DFT results

At the r2SCAN meta-GGA level, monoclinic YLiO<sub>2</sub> shows a total magnetic moment of 0.00 μB per formula unit.
At the DFT (PBEsol) level, SrMnPb2 (I4/mmm) (remark: not the ground state) shows a magnetic moment of 3.74 μB per formula unit.
At the r2SCAN+U+rVV10 level, Fe<sub>2</sub>AgBr<sub>6</sub>Cl<sub>2</sub> (P-1, triclinic) shows a net magnetic moment of 0.00 μB per formula unit.
At the r2SCAN+rVV10 level, Sc<sub>2</sub>TeS<sub>2</sub> (Immm, orthorhombic) shows a total magnetic moment per formula unit of 0.00 μ_B.
At the r2SCAN+U level, TlPuC<sub>2</sub>O<sub>6</sub> (C2/c, monoclinic) shows a net magnetic moment of 0.00 μB/formula unit.
According to r2SCAN+rVV10, MnNaF<sub>4</sub> (C2/m, monoclinic) (remark: the magnetic order is undecided) has a magnetic moment per formula unit of 4.00 μB.
At the HSE06 hybrid DFT level, Mg4ZrN4 (P-1) shows a net magnetic moment of 0.00 μB/formula unit.
At the r2SCAN meta-GGA level, lutetium oxyfluoride (Imma, orthorhombic) shows a total spin moment of 0.00 μB per formula unit.
At the vdW-DF-cx level, RuOBr2 (Immm) shows a total spin moment of 0.00 μB per formula unit.
According to r2SCAN meta-GGA, NiMnTi2N4 (P4/mmm) has a magnetic moment per formula unit of 0.00 μB.
At the r2SCAN+rVV10 level, InCu<sub>4</sub>Zr (F-43m, cubic) shows a total magnetic moment per formula unit of 0.00 μB.
At the r2SCAN+U level, LiFe(O2)2 (P42/n) shows a magnetic moment of 0.00 μB per formula unit.
According to r2SCAN+rVV10, C<sub>21</sub>N (P-1, triclinic) has a magnetic moment of 0.00 μB/formula unit.
According to r2SCAN meta-GGA, gadolinium tantalate (P2/c, monoclinic) has a magnetic moment per formula unit of 0.00 μB.
At the DFT (PBEsol) level, TiCoAl5 (P4/mmm) shows a magnetic moment per formula unit of 0.00 μB.
According to r2SCAN meta-GGA, LiSc2SbO6 (R3) has a total magnetization of 0.00 μB per formula unit.